Calculated properties

Calculations on GaGeSbO6 (space group P42nm) with r2SCAN yield a cell volume (Z = 2) of 184.3 Å³. With MS2, we obtain for tetragonal GeLi₂PbS₄ (space group No. 121) a volume of the unit cell (16 atoms) of 328.8 Å³. Calculations on tetragonal In₄La₃Y (space group No. 123) with PET-OMat-S (machine-learned potential) yield a unit cell volume (Z = 1) of 239.4 Å³. With r2SCAN, we obtain for orthorhombic NScV₂ (space group No. 65) a volume of the unit cell (8 atoms) of 105.0 Å³ and a volume per atom of 13.12 Å³.